DFT results

VKF4 (Cmcm) by r2SCAN+U → unit-cell volume 366.5 Å³, number of atoms in the cell 24